DFT results

At the SevenNet-0 (machine-learned potential) level, Fe<sub>7</sub>Pd<sub>9</sub> (I4/mmm, #139) (remark: not the ground state; doubtful: it relaxed to a cell whose proportions differ from the given one's by over 8%) shows an E<sub>form</sub> of -0.08 eV/atom. At the r²SCAN level, CdFeCr<sub>4</sub>S<sub>8</sub> (F-43m, #216) shows an effective density of states for holes at T = 300 K of 2.6e+20 cm⁻³, a valence-band separation E<sub>v1</sub> − E<sub>v2</sub> within the VBM spin channel of 0.81 eV and a magnitude of the VBM offset between spin channels of 0.66 eV. At the r²SCAN + spin-orbit coupling level, VCuAu2 (P4/mmm) shows a MAE density of -0.86 MJ/m³ and a magnetic anisotropy ΔE of -0.33 meV per magnetic atom. At the Boltzmann equation in r²SCAN level, Y<sub>3</sub>GaSe<sub>2</sub> (C2/m, #12) (temperature: 300, grain: 20) shows an average frequency-normalised phonon linewidth at 300 K (Boltzmann transport, r2SCAN) of 0.45 %. According to r²SCAN0, a Ni<sub>Cu</sub> center in 2H-YCuO<sub>2</sub> (P6<sub>3</sub>/mmc, #194) (1 out of 8) (remark: doubtful) has a computed largest energy gap near the Fermi level of 3.260 eV. Experiment gives undoped YCuO2 (phase not stated) an optical gap of 3.5 eV. According to HSE, InGaAl2S6 (R3) has a computed band gap of 2.62 eV. At the r²SCAN level, YSc2Ni4Ge4 (Immm) shows a real part of the relative permittivity at 633 nm of 6.8 and an imaginary part of the relative permittivity at 633 nm of 20. At the GGA-PBEsol level, TaRuCo (P6<sub>3</sub>/mmc, #194) (uniaxial strain ε = -1.5% along [0001]) shows a softest optical mode frequency at q = 0 (negative if unstable) of 89.37 1/cm. According to r²SCAN, BaSm<sub>2</sub>O<sub>4</sub>(302) (Pnma, #62) has a surface energy of 1.03 J/m2. At the r²SCAN level, YSc<sub>3</sub>P<sub>4</sub> (Cmmm, #65) shows a computed band gap of 0.00 eV. According to r²SCAN, LuOF (R-3m, #166) has a computed minimum vertical band gap of 5.731 eV. According to r²SCAN, TiVCr (Amm2, #38) has a product of resistivity and electron mean free path along the least favourable axis of 26.5 ×10⁻¹⁶ Ω m². According to r²SCAN, a neutral rhodium vacancy in DyRh2Si2 (#139) (Rh-rich) has a formation energy of 2.84 eV. According to r²SCAN+rVV10, orthorhombic Al<sub>4</sub>CO<sub>4</sub> (010) with a tetragonal IrO<sub>2</sub> (101) overlayer (remark: this method failed a lab check: work of separation) has an ideal work of separation of 1.67 J/m2. According to r²SCAN+U, Li<sub>3</sub>Ni<sub>2</sub>CoO<sub>6</sub> (C2/m, #12) has a valence-band separation E<sub>v1</sub> − E<sub>v2</sub> within the VBM spin channel of 0.27 eV. At the r²SCAN + spin-orbit coupling level, MgIn<sub>2</sub>Se<sub>4</sub> (R-3m, #166) (remark: The undoped crystal's own electrons and holes change the coefficient by 10 μV/K or more up to 10¹⁹ per cm³ at 900 K, and the second set's often at heavier doping and lower temperature too. Those values, of which some even have their sign reversed, hang on the gap, and on giving electrons and holes the same relaxation time. r2SCAN usually makes a gap too narrow. HSE06 gives these bands a gap of 1.17 eV) shows a thermopower S (undoped, a direction, 600 K) of -525 uV/K, a thermopower S (undoped, a direction, 900 K) of -350 uV/K, an intrinsic Seebeck coefficient along the c axis at 600 K of -677 uV/K and an intrinsic Seebeck coefficient along the c axis at 900 K of -461 uV/K.